Computed values

DFT-r2SCAN gives La2 Rh5 Sn1 Zn2 (space group P4/mbm) a volume of the unit cell (Z = 2) of 355.2 Å³.

MACE-MPA-0 (machine-learned potential) predicts that In2BAs3 (space group P3m1) has a unit cell volume of 147.2 Å³, a number of formula units Z of 1 and a volume per atom of 24.54 Å³.

r2SCAN+rVV10 gives MgCdAs8 (space group P-1) a unit-cell volume (10 atoms) of 236.2 Å³ and a volume per atom of 23.62 Å³.

revTPSS gives P4 Pb3 (space group P-43m) a unit cell volume (Z = 1) of 189.7 Å³.

DFT-PBEsol gives Al1 N3 Sc2 (space group I4/mmm) a unit cell volume of 124.1 Å³, a number of atoms in the cell of 12 and a volume per atom of 10.34 Å³.

DFT-r2SCAN predicts that Pt1 Si1 Zr1 (space group Pnma) has a unit cell volume of 196.2 Å³ and a number of atoms in the cell of 12.

DFT-PBEsol gives Cu3Au-type Ni3In a unit cell volume (4 atoms) of 49.96 Å³.

DFT-r2SCAN gives MnGaGe (space group Fmmm) a volume of the conventional unit cell (Z = 8) of 377.9 Å³ and a volume per atom of 15.75 Å³.

DFT-PBEsol predicts that cesium manganese tribromide (CsMnBr3) (space group P63/mmc) (remark: not the ground state) has a cell volume V of 315.2 Å³ and a number of atoms in the cell of 10.

DFT-HSE06 predicts that In4AsBi3 (space group Pmm2) has a volume of the unit cell of 285.2 Å³ and a number of atoms in the cell of 8.

DFT-r2SCAN predicts that Al8 Ni1 Ti4 (space group Cmmm) has a volume of the conventional unit cell (26 atoms) of 405.6 Å³.

DFT-r2SCAN predicts that Re3 Zn1 Zr2 (space group R-3m) has a cell volume (hexagonal axes, 18 atoms) of 306.0 Å³.

DFT-r2SCAN gives KCuB3Se (space group I4/mmm) a volume of the conventional unit cell of 336.7 Å³ and a number of formula units Z of 4.

MACE-MPA-0 (machine-learned potential) gives Al1 Au3 Cu1 Ga3 Zr4 (space group R3m) a volume of the conventional unit cell (hexagonal axes, Z = 3) of 732.4 Å³.

GAM predicts that Al1 Br6 Ti1 (space group R-3) has a volume of the conventional unit cell (hexagonal axes, 24 atoms) of 669.7 Å³ and a volume per atom of 27.91 Å³.

DFT-PBEsol gives N3 Sc2 Y1 (space group C2/c) a volume of the unit cell (24 atoms) of 293.4 Å³.